triclinic K₂Zn(NH₂)₄ (potassium tetraamidozincate) [P-1] by r²SCAN -> vibrational free energy (50 K) 184 meV/atom, vibrational free energy (100 K) 182 meV/atom, vibrational free energy (200 K) 173 meV/atom, vibrational free energy (298 K) 158 meV/atom, vibrational free energy (600 K) 84 meV/atom, vibrational free energy (1000 K) -56 meV/atom
ZnSnAsP [Cc] by r2SCAN shifted to the HSE06 gap -> calculated onset above band gap 0.10 eV, onset of direct absorption at 10 per μm 2.24 eV, direct absorption at 589 nm 7.4 per μm, efficiency of an ideal solar cell 0.5 μm thick by direct absorption 29.8 %